Computed values

HS–Si(O)–O–Si–NH2 dimers at +0.5% strain by r2SCAN ΔSCF with a full core hole → Si 2p XPS shift of the right-hand atom 1.28 eV
ordered TlI₀.₅Br₀.₅ [R3̄m] by HSE06 hybrid DFT → theoretical band gap Eg 2.63 eV
HfNiGe [F4̄3m] by DFT (PBEsol) → average electron effective mass 0.60 m_0
rubidium [Im3̄m], at 8 GPa by DFT (PBEsol) → lattice parameter a 4.333 Å, calculated density 3.489 g/cm^3, mean nearest-neighbour distance 3.752 Å, minimum distance from Rb to its nearest neighbors 3.752 Å, distance from rubidium to the furthest atom in its first coordination sphere 3.752 Å, ΔV/V -52.92 %; vs experiment: Rb (bcc, Im-3m) at ambient pressure: a = 5.705 Å (293 K); Rb (cubic, Im-3m) at ambient pressure: density = 1.53 g/cm³
La₃FeSb₆ [C2] by r2SCAN meta-GGA → magnetic moment per atom 0.00 Bohr magnetons per atom
ScBeP [I41md] by r2SCAN meta-GGA → modulus of elasticity in shear 103 GPa, Young's modulus 242 GPa
strontium ferrate(VI) [I4₁/amd] by DFT (PBE) → calculated density 3.62 g/cm^3, energy relative to competing phases -63 meV per atom, cohesive energy (E_coh) 4.92 eV atom⁻¹
PbB₂O₃F₂ [P31m] by HSE06 hybrid DFT → theoretical minimum direct band gap 6.94 eV
rock salt strontium selenide [Fm3̄m] by DFT (PBEsol) → Voigt–Reuss–Hill shear modulus 29.27 GPa, Young's modulus (Voigt–Reuss–Hill average) 72.32 GPa, stiffness matrix element C11 107.0 GPa, stiffness matrix element C12 14.83 GPa, stiffness matrix element C44 21.42 GPa, Poisson's ratio (Hill) 0.235
Fe(SeO4)F [C2/c] by r2SCAN meta-GGA → largest atom-resolved magnetic moment 3.94 μ_B, net magnetization 0.00 T, ferromagnetic stabilization energy relative to the lowest competing magnetic order -82 meV per magnetic atom
L12 YPd₃ by PET-OMAD-S (machine-learned potential) → Voigt–Reuss–Hill shear modulus 57.31 GPa, Young's modulus (Voigt–Reuss–Hill average) 150.8 GPa, stiffness matrix element C11 193.0 GPa, stiffness matrix element C12 108.5 GPa, stiffness matrix element C44 70.30 GPa, Poisson's ratio (Hill) 0.316
EuFe6Sn4Ge2 [P6/mmm] by PBE+U → magnetic moment per atom 0.44 Bohr magnetons per atom